DFT results

With PET-OMat-S+D3(BJ) (machine-learned potential), we obtain for trigonal Al$_{3}$Ga$_{3}$TeSe$_{2}$S$_{3}$ (space group P31m) (under biaxial strain of +1% in the (0001) plane) a cell volume per atom of 24.0 Å³ per atom.